Calculated properties

1. GeP$_4$SiZn$_2$ [I-4], (100) surface: DFT-r2SCAN ΔE$_{ads}$ of undissociated H$_2$ at the r²SCAN level -0.05 eV
2. double perovskite Ba$_2$O$_6$ScTa, (100) surface: DFT-r2SCAN ΔE$_{ads}$ of undissociated H$_2$ at the r²SCAN level -0.14 eV